Simulation summary

Calculations on LiNH$_{3}$Br (P2$_{1}$, #4) with optB86b-vdW yield a net magnetic moment of 0.00 μB per formula unit.
Calculations on Al$_{3}$InO$_{3}$N$_{2}$ (P6$_{3}$mc, #186) with r2SCAN meta-GGA yield a net magnetic moment of 0.00 μB per formula unit.
With r2SCAN+rVV10, we obtain for RhBi2 (C2/m) a net magnetic moment of 0.00 μB per formula unit.
With r2SCAN meta-GGA, we obtain for Mg$_{32}$TeSe$_{25}$S$_{6}$ (P3m1, #156) a net magnetic moment of 0.00 μB per formula unit.